formula & space group & system & method & remark & result \\
\hline
C₂₆H₁₈N₄Ni & Cmc2₁ & - & r2SCAN & doubtful & orientationally averaged effective hole mass (harmonic average) 4.318 m_0 \\
Cs₂UO₂Cl₄ & C2/m & +2.25% (001) biaxial strain, out-of-plane dimension fixed & LDA+U & doubtful & orientationally averaged effective hole mass (harmonic average) 4.055 m_0 \\
Mg2LaBiO6 & R3 & - & LDA & - & orientationally averaged effective hole mass (harmonic average) 2.363 m_0 \\
KAl2NbO6 & C2/m & - & r²SCAN+D3(BJ) & doubtful & orientationally averaged effective hole mass (harmonic average) 1.634 m_0 \\
K2CaMgP2 & P-4m2 & - & r2SCAN & doubtful & orientationally averaged effective hole mass (harmonic average) 2.154 m_0 \\
BaAg₂SiS₃Se & Cm & - & BLYP & - & orientationally averaged effective hole mass (harmonic average) 0.646 m_0 \\
HfZr3Br8 & R3m & - & r²SCAN+D3(BJ) & - & orientationally averaged effective hole mass (harmonic average) 0.614 m_0 \\
W₂AlInS₈ & Cm & - & r²SCAN-L & - & orientationally averaged effective hole mass (harmonic average) 0.504 m_0; median energy of optical transitions 2.160 eV \\
CaLaAuSSe2 & Cmcm & at 2 GPa & r2SCAN & - & orientationally averaged effective hole mass (harmonic average) 0.804 m_0 \\
TiSnPtS₆ & Cm & - & r²SCAN+SOC & doubtful & orientationally averaged effective hole mass (harmonic average) 0.566 m_0 \\
Ga₃AlN₃P & R3m & - & PBEsol+SOC & doubtful: the gap is so narrow that the bands may be inverted & orientationally averaged effective hole mass (harmonic average) 0.391 m_0 \\
HfGe2SiO8 & Immm & - & LDA & - & orientationally averaged effective hole mass (harmonic average) 1.557 m_0 \\
B₃N₂P & C222 & - & PBEsol & - & orientationally averaged effective hole mass (harmonic average) 0.377 m_0; modulus of rigidity (Hill average) 248.0 GPa; Hill-averaged Young's modulus 569.2 GPa; ν (Hill average) 0.147; Vickers hardness predicted by an empirical model 37.45 GPa \\
Rb₄HClBr₂ & P2/m & - & PBEsol & doubtful & orientationally averaged effective hole mass (harmonic average) 4.029 m_0 \\
C₁₄H₁₂N₂S₄ & P1̄ & at a pressure of 2 GPa & LDA & - & orientationally averaged effective hole mass (harmonic average) 3.280 m_0 \\
YScCu₂O₂Se₂ & P4mm & - & PBEsol & - & orientationally averaged effective hole mass (harmonic average) 0.512 m_0 \\